* O₂Sn₂Ti₅V in Amm2, at 3 GPa: PBEsol+DMFT largest lasting moment of a d shell in the paramagnet 0.463 μB, largest instantaneous moment of a d shell 1.963 μB, mass enhancement of the quasiparticles 1.338
* Y2PtAu3 in Pmm2: DFT (r2SCAN) mean Bader charge (Y) 1.84 e, mean Bader charge (Pt) -1.16 e, mean Bader charge (Au) -0.84 e
* FSbSe₂Sr in P4/nmm, electrons in the conduction band: HSE06 with spin–orbit coupling Seebeck coefficient at 300 K (doping 1e+19 per cm³) -130 μV/K, Seebeck coefficient at 300 K (doping 1e+20 per cm³) -46 μV/K, Seebeck coefficient at 300 K (doping 1e+21 per cm³) -44 μV/K
* lithium pentaferrite in P4₃32: a learned potential, on slabs that it relaxed and DFT didn't mean surface energy of the equilibrium shape, from slabs that a learned potential relaxed and DFT didn't 1.57 J/m², share of the equilibrium shape on its main form of face, from slabs that a learned potential relaxed and DFT didn't 41 %, flatness of the equilibrium shape, from slabs that a learned potential relaxed and DFT didn't 1, elongation of the equilibrium shape, from slabs that a learned potential relaxed and DFT didn't 1, sphericity of the equilibrium shape, from slabs that a learned potential relaxed and DFT didn't 0.96
* Hf3Si4C7 in R3m, on the lattice of Ti3Si4C7: hybrid DFT (HSE06) calculated band gap 1.40 eV
* NH₄VO(PO₄)·H₂O in P2₁: r2SCAN+U+rVV10 bulk modulus 21 GPa
* Ir₈W in I4/mmm: DFT (r2SCAN) nearest neighbours (Ir–Ir) 2.66 Å, nearest neighbours (W–Ir) 2.69 Å
* Cr7(PO4)6 in P-1: r2SCAN+rVV10 density 3.89 g/cm³, energy above competing phases 34 meV/atom, cohesive energy 5.53 eV/atom
* La₂NiP₂Pd in P-6m2: DFT (r2SCAN) nearest neighbours (Ni–P) 2.40 Å, nearest neighbours (Pd–P) 2.40 Å, nearest neighbours (La–Ni) 3.11 Å
* KHTeOF4 in P21, holes: r2SCAN with spin–orbit coupling (remark: The holes are so heavy that they may hop rather than move in bands, which the calculation assumes) Seebeck coefficient at 600 K (doping 1e+18 per cm³) 840 μV/K, Seebeck coefficient at 600 K (doping 1e+19 per cm³) 642 μV/K, Seebeck coefficient at 600 K (doping 1e+20 per cm³) 443 μV/K, Seebeck coefficient at 600 K (doping 1e+21 per cm³) 241 μV/K
* AlIn₂N₄Sc in Cmmm: DFT (PBEsol) volume 11.2 Å³ per atom
* Mg₃ScSi₈W₆ in P1: DFT (PBEsol) bulk modulus 177 GPa
* FeLa₂LiO₆ in R-3, +0.75% uniaxial strain along [0001]: WC (remark: not the ground state) net magnetic moment 0.30 μB per atom
* Tl2ZnI4 in P21: r2SCAN and r2SCAN+rVV10 (remark: signs depend on the cell's orientation) ions' part of the Pockels coefficient (r22) 6.54 pm/V, ions' part of the Pockels coefficient (r32) -6.44 pm/V, ions' part of the Pockels coefficient (r43) -3.24 pm/V, ions' part of the Pockels coefficient (r12) -3.25 pm/V, ions' part of the Pockels coefficient (r61) -2.20 pm/V, ions' part of the Pockels coefficient (r52) 0.71 pm/V
* Rb₂Se₃Te₂ in C2/m: r2SCAN+rVV10 formation energy -0.64 eV per atom
* BaHfO₆Sc₂ in P4/mmm: mBJ calculated band gap 2.63 eV
* Sc₇Zr in Pmm2: DFT (r2SCAN) shear modulus 38.1 GPa, Young's modulus 94.6 GPa, Poisson ratio 0.24, density 3.41 g/cm³, hydrostatic bulk modulus 60.8 GPa, universal anisotropy index 0.03
* ordered Zr₀.₇₅Ti₀.₂₅As in P3m1: hybrid DFT (HSE06) density of states within about 0.2 eV of the Fermi level 0.265 states/eV per atom
* R-3 NiTiO3(0001) on Pnma Ca2Si(100): r2SCAN+rVV10 work of separation 2.65 J/m², shortest distance across 2.21 Å, interface dipole 1.46 eV
* B₃Nb₂ in Cmcm, (001) surface plane, 6.2 Å film: hybrid DFT (HSE06) calculated band gap 0.00 eV
* Al₂HfPd₃ in P-3m1, (10-10) surface plane, 11.5 Å film: N12 density of states within about 0.2 eV of the Fermi level 0.514 states/eV per atom
* AgCaS₃Sc in P2₁/m: DFT (r2SCAN) electronic permittivity 6.83, ionic permittivity 15.0, refractive index 2.61, birefringence 0.155, reflectance below the gap 0.199, electronic polarisability 19.4 Å³ per formula unit
* strontium pernitride in I4/mmm: DFT (r2SCAN) volume 15.4 Å³ per atom
* schafarzikite-type MgO₄Sb₂: DFT (r2SCAN) band gap at 300 K in r2SCAN 2.44 eV
* Ba2Mg4Ge3Bi in P-4m2: DFT (r2SCAN) electrons per atom (filled shells, Bi 6s) 1.9, band centre from the Fermi level (filled shells, Bi 6s) -11.31 eV, electrons per atom (filled shells, Bi 6p) 4.2, band centre from the Fermi level (filled shells, Bi 6p) -2.90 eV
* Cu₅NiRh₄ in P3m1, +1% biaxial strain in the (0001) plane: PET-OMat-S (machine-learned potential) energy relative to the unstrained cell 2.734 meV/atom, mean in-plane stress, positive in tension 3.276 GPa
* HfSe₂Te₂Ti in P-3m1, +0.5% uniaxial strain along [11-20]: rVV10 volume 26.6 Å³ per atom
* CrFe₂RuTa₂ in C2/m: AM05 density of states within about 0.4 eV of the Fermi level 1.227 states/eV per atom, spin polarisation near the Fermi level -8.57 %, largest spin moment on one atom 0.682 μB
* Ag₂HfZn₃ in P6/mmm: DFT (r2SCAN) states at the Fermi level 0.30 per eV per atom
* Na3SmBr6 in R-3: GW (G0W0@r2SCAN) (remark: 4f levels left out) calculated band gap 7.47 eV
* As₂PSn₄ in I-42m: r2SCAN+rVV10 volume 27.6 Å³ per atom
* LaOSbZn in P4/nmm, antimony-on-oxygen antisite (Sb_{O}), in the growth that favours it most: r2SCAN with HSE06 band edges formation energy with Fermi level at valence band top (charge +1) 4.48 eV, formation energy with Fermi level at valence band top (charge 0) 5.00 eV, formation energy with Fermi level at valence band top (charge -1) 5.14 eV